First-principles data

orthorhombic Ti2GeO6 (Ibam) by derived from DFT (r²SCAN) => r²SCAN bandgap before the G₀W₀ correction 4.43 eV
monoclinic K4Mo2O7(O2) (Cm) by derived from DFT (r²SCAN) => r²SCAN bandgap before the G₀W₀ correction 3.56 eV